Simulation summary

Ag/Ge (110) interface | r2SCAN with HSE06 band edges | Φ_Bn: 0.63 eV | Φ_Bp: 0.02 eV; vs measured: Ag on Ge: Schottky barrier for electrons 0.54 eV (300 K)
tetragonal Ba9Mg4H [I4/m] | DFT-r2SCAN | Ba 5p orbital occupancy per atom: 6.0 | band center ε_5p − E_F of occupied Ba states: -14.60 eV | H 1s orbital occupancy per atom: 1.7 | band center ε_1s − E_F of occupied H states: -4.20 eV
rhombohedral IrPt4 [R-3m] | DFT-r2SCAN | elastic constant C11: 402 GPa | elastic constant C12: 247 GPa | elastic constant C13: 221 GPa | elastic constant C33: 426 GPa | elastic constant C44: 77.0 GPa | elastic constant C14: -18.9 GPa
rhombohedral SrLaSe2 [R-3m] | r2SCAN+rVV10 | ε_1 at 633 nm: 0.94 | imaginary part of the relative permittivity at 633 nm: 2.1
Ni4Pd3Pt2 [C2/m] | DFT-r2SCAN | bulk modulus B_0: 194 GPa
tetragonal Sc2HfInC [P4/mmm] | DFT-r2SCAN (remark: without LO-TO splitting) | top zone-centre optical mode: 547 cm-1
monoclinic Rb2CuAsO4 [P2_1/m] | DFT-r2SCAN | electron effective mass at 15° from c*: 0.53 mₑ | electron effective mass along the b axis: 0.69 mₑ | electron mass 15° off the a-axis: 0.82 mₑ
monoclinic V3GaO8 [Cm], ferromagnetic | SCAN | magnetic moment per atom: 0.17 μB per atom
amorphous Al20.9Y9.3Si6.6B1.9O61.3 | r2SCAN+rVV10 (remark: a learned potential made the glass) | electronic contribution to the dielectric constant: 2.95 | ε(0): 9.99
amorphous GeSiSe (atomic ratio Ge:Si:Se = 28:23:49) | r2SCAN+rVV10 (remark: a learned potential made the glass; this method failed its lab check; its conductivities tend to be low) | Allen-Feldman thermal conductivity at 100 K: 0.157 W/(m·K) | Allen-Feldman thermal conductivity at 150 K: 0.170 W/(m·K) | Allen-Feldman thermal conductivity at 200 K: 0.175 W/(m·K) | Allen-Feldman thermal conductivity at 250 K: 0.179 W/(m·K) | Allen-Feldman thermal conductivity at 400 K: 0.182 W/(m·K) | Allen-Feldman thermal conductivity at 500 K: 0.183 W/(m·K)
substitutional O on the As site at the TiN(001)/In0.5Ga0.5As(001) interface, impurity sheet density 0.72×10¹⁴ cm⁻² | DFT-r2SCAN (remark: an idealized interface; this method failed its lab check on Si and Ge) | E_seg (relative to bulk In0.5Ga0.5As): -1.68 eV
triclinic MgMoO4·H2O [P-1], p-type conduction | r2SCAN+SOC (remark: The holes are so heavy that they may hop rather than move in bands, which the calculation assumes) | absolute Seebeck coefficient S(T = 600 K) at doping level N = 1e+18 cm⁻³: 850 μV/K | absolute Seebeck coefficient S(T = 600 K) at doping level N = 1e+19 cm⁻³: 651 μV/K | absolute Seebeck coefficient S(T = 600 K) at doping level N = 1e+20 cm⁻³: 453 μV/K | absolute Seebeck coefficient S(T = 600 K) at doping level N = 1e+21 cm⁻³: 255 μV/K